DFT results

VTa2C3 (P-3m1) | r2SCAN | cell volume (6 atoms): 62.59 Å³ | volume per atom: 10.43 Å³
GaZn2Co (Cmmm) | r2SCAN | cell volume V (8 atoms): 124.0 Å³
InPdCa (P-62m) | r2SCAN | volume of the conventional unit cell: 202.6 Å³ | number of formula units Z: 3
Al3Zr2 (Fdd2) | EAM (force field) (remark: doubtful: it relaxed to a cell whose proportions differ from the given one's by over 8%) | unit cell volume (Z = 8): 799.0 Å³
AuCsBr3 perovskite (I4/mmm) | SevenNet-l3i5 (machine-learned potential) | cell volume V (Z = 4): 731.8 Å³ | volume per atom: 36.59 Å³
SnLaSbS6 (P312) | HSE06 | unit cell volume: 227.8 Å³ | number of atoms in the cell: 9
LaCaSe2 (R-3m) | r2SCAN | volume of the conventional unit cell (hexagonal axes, 12 atoms): 326.9 Å³
rock-salt ScN (Fm-3m) | LDA | unit-cell volume: 87.26 Å³ | number of formula units Z: 4
wurtzite ZnTe | LDA | unit-cell volume (4 atoms): 106.8 Å³
Mn2CaP2 (I4/mmm) | r2SCAN | volume of the unit cell: 182.9 Å³ | number of formula units Z: 2
BaYCuO3 (P21/c) | r2SCAN | conventional cell volume (24 atoms): 430.8 Å³
cubic ZrZnF6 | PBE | unit cell volume (32 atoms): 541.6 Å³